First-principles data

LaCu2BiO2Se2 (space group P4mm) | r2SCAN+D3(BJ) | lowest optical phonon at the zone centre (negative if imaginary) 49.78 cm⁻¹
magnesium cadmium mercury telluride MgCdHg₂Te₄ (space group Pm) | PET-MAD-S 1.6 (machine-learned potential) | lowest optical phonon at the zone centre (negative if imaginary) 20.67 cm⁻¹
magnesium zinc nitride Mg₆Zn₂N (space group Fm3̄m) | HSE06 | lowest optical phonon at the zone centre (negative if imaginary) 77.87 cm⁻¹
CsScTe2 (space group P63/mmc) | PBEsol | lowest optical phonon at the zone centre (negative if imaginary) 31.85 cm⁻¹
intermetallic MgZrZn (space group P4/nmm), biaxially strained by +3.6% in the (001) plane, cell otherwise fixed | r2SCAN | lowest optical phonon at the zone centre (negative if imaginary) 73.60 cm⁻¹
intermetallic CoCu (space group Amm2) | MACE-MPA-0 (machine-learned potential) | lowest optical phonon at the zone centre (negative if imaginary) 116.0 cm⁻¹
intermetallic TaNi₂In (space group Fm3̄m) | r2SCAN | lowest optical phonon at the zone centre (negative if imaginary) 138.6 cm⁻¹
Ga₂Al₂AsSb₃ (space group P3m1) | HSE06 | lowest optical phonon at the zone centre (negative if imaginary) 42.19 cm⁻¹
intermetallic MgPt₅ (space group Cmmm), [100] axis strained uniaxially by +0.75% | PET-OMAD-S (machine-learned potential) | lowest optical phonon at the zone centre (negative if imaginary) 89.89 cm⁻¹
intermetallic Co₄CuAgAl₂ (space group Cmmm), (001) biaxial strain, ε = +1.5% | EAM (force field) | lowest optical phonon at the zone centre (negative if imaginary) 65.36 cm⁻¹
PbSi5C6 (space group C222) | GFN1-xTB (tight binding) | lowest optical phonon at the zone centre (negative if imaginary) 143.3 cm⁻¹
pyrite-type SiN₂, biaxially strained by +2.4% in the (001) plane, cell otherwise fixed | r2SCAN | lowest optical phonon at the zone centre (negative if imaginary) 395.5 cm⁻¹ | mean electronic relative permittivity 5.351 | long-wavelength refractive index (mean over directions) 2.313
Ga4BAs5 (space group R3m), -1% uniaxial strain along [11-20] | PBEsol | lowest optical phonon at the zone centre (negative if imaginary) 45.04 cm⁻¹
Be₆S₅O (space group P31m) | r2SCAN | lowest optical phonon at the zone centre (negative if imaginary) 182.6 cm⁻¹ | mean electronic relative permittivity 4.875 | long-wavelength refractive index (mean over directions) 2.208 | birefringence (extraordinary less ordinary index) 0.019
Al₃PAs₂ (space group I4̄m2) | PBEsol | lowest optical phonon at the zone centre (negative if imaginary) 88.25 cm⁻¹ | mean electronic relative permittivity 9.120 | long-wavelength refractive index (mean over directions) 3.020
intermetallic Au₂CuIn (space group I4/mmm) | r2SCAN | lowest optical phonon at the zone centre (negative if imaginary) 64.86 cm⁻¹
Zr2TiNbN4 (space group I4/mmm) | SevenNet-0 (machine-learned potential) | lowest optical phonon at the zone centre (negative if imaginary) -79.91 cm⁻¹
Cs2KCo3Se6 (space group C2/m), +1.2% biaxial strain in the (100) plane | MACE-MPA-0 (machine-learned potential) | lowest optical phonon at the zone centre (negative if imaginary) 40.19 cm⁻¹
Zn₄SSeTe₂ (space group Cm), [010] axis strained uniaxially by +3% | Stillinger-Weber (force field) | lowest optical phonon at the zone centre (negative if imaginary) 78.60 cm⁻¹
La2Ag4ZnIn3 (space group Amm2), +6.75% shear strain between [100] and [010] | r2SCAN | lowest optical phonon at the zone centre (negative if imaginary) 18.27 cm⁻¹
intermetallic ScLa₂Y (space group I4̄m2) | PET-MAD-S 1.6 (machine-learned potential) | lowest optical phonon at the zone centre (negative if imaginary) 19.90 cm⁻¹
AgBGeO₄ (space group I4̄) | MACE-MPA-0+D3(BJ) (machine-learned potential) | lowest optical phonon at the zone centre (negative if imaginary) 85.01 cm⁻¹
Hg₂Zn₃Se₄Te (space group R3m) | SevenNet-l3i5+D3(BJ) (machine-learned potential) | lowest optical phonon at the zone centre (negative if imaginary) 17.47 cm⁻¹
Sn4Se3Te (space group R-3m) | GAM | lowest optical phonon at the zone centre (negative if imaginary) -81.63 cm⁻¹